Computed values

Compound	Symmetry	Functional	Result
Zr₃ZnN	Cmcm, no. 63	r²SCAN	SC gap 0.23 meV; relative spread of the superconducting gap 62 %; λ_L 74 nm; superconducting coherence length 190 nm; phonon-enhanced Sommerfeld coefficient 12 mJ/(K² mol of formula units); N(E_F) for both spins 0.69 per eV per atom
CaPtSi₃	I4mm, no. 107	PBEsol+SOC	SC gap 0.098 meV; λ_L 53 nm; superconducting coherence length 1000 nm; phonon-enhanced Sommerfeld coefficient 4.7 mJ/(K² mol of formula units); N(E_F) for both spins 0.28 per eV per atom; unscreened plasma frequency 4.5 eV
In₃Se₂	R3̄m, no. 166	r²SCAN	SC gap 0.086 meV; λ_L 66 nm; superconducting coherence length 1300 nm; phonon-enhanced Sommerfeld coefficient 4.0 mJ/(K² mol of formula units); N(E_F) for both spins 0.23 per eV per atom; unscreened plasma frequency 3.6 eV
YScPd	Pnma, no. 62	r²SCAN	SC gap 0.075 meV; λ_L 110 nm; superconducting coherence length 400 nm; phonon-enhanced Sommerfeld coefficient 10 mJ/(K² mol of formula units); N(E_F) for both spins 0.99 per eV per atom; unscreened plasma frequency 2.2 eV
Nb₄AlC₃	P6₃/mmc, no. 194	r²SCAN	SC gap 0.049 meV; λ_L 76 nm; superconducting coherence length 1300 nm; phonon-enhanced Sommerfeld coefficient 7.2 mJ/(K² mol of formula units); N(E_F) for both spins 0.28 per eV per atom; unscreened plasma frequency 3.1 eV
LaTe₂ (lanthanum ditelluride)	Pma2, no. 28	PBEsol+SOC	SC gap 0.15 meV; relative spread of the superconducting gap 130 %; λ_L 55 nm; superconducting coherence length 960 nm; phonon-enhanced Sommerfeld coefficient 2.3 mJ/(K² mol of formula units); N(E_F) for both spins 0.21 per eV per atom
LaPd₆Si₄	P6̄m2, no. 187	r²SCAN	SC gap 0.022 meV; λ_L 63 nm; superconducting coherence length 3200 nm; phonon-enhanced Sommerfeld coefficient 13 mJ/(K² mol of formula units); N(E_F) for both spins 0.38 per eV per atom; unscreened plasma frequency 3.7 eV
SrPtSb	P6̄m2, no. 187	r²SCAN	SC gap 0.12 meV; λ_L 51 nm; superconducting coherence length 840 nm; phonon-enhanced Sommerfeld coefficient 5.0 mJ/(K² mol of formula units); N(E_F) for both spins 0.46 per eV per atom; unscreened plasma frequency 4.8 eV
Zr9O2N4	P-3c1	r²SCAN	SC gap 0.11 meV; λ_L 86 nm; superconducting coherence length 470 nm; phonon-enhanced Sommerfeld coefficient 18 mJ/(K² mol of formula units); N(E_F) for both spins 0.35 per eV per atom; unscreened plasma frequency 2.7 eV
Nb₃Se₂	I4/mmm, no. 139	r²SCAN	SC gap 0.052 meV; λ_L 57 nm; superconducting coherence length 1800 nm; phonon-enhanced Sommerfeld coefficient 5.4 mJ/(K² mol of formula units); N(E_F) for both spins 0.33 per eV per atom; unscreened plasma frequency 4.1 eV
ZrCuSn₂	P4/nmm, no. 129	PBEsol+SOC	SC gap 0.081 meV; λ_L 56 nm; superconducting coherence length 910 nm; phonon-enhanced Sommerfeld coefficient 7.0 mJ/(K² mol of formula units); N(E_F) for both spins 0.51 per eV per atom; unscreened plasma frequency 4.2 eV